DFT results

orthorhombic TiPb2O4 (Pnma, #62) by hybrid DFT (HSE06) → high-frequency dielectric constant 4.52, refr. index 2.13, refractive index anisotropy (Δn) 0.099, below-bandgap Fresnel reflectance 0.130, electronic contribution to the polarizability 16.1 Å³ per formula unit
sillenite FeBi25O40 (P23, #195) by hybrid DFT (HSE06) → high-frequency dielectric constant 5.52, refr. index 2.35, refractive index anisotropy (Δn) 0.000, below-bandgap Fresnel reflectance 0.162, electronic contribution to the polarizability 155 Å³ per formula unit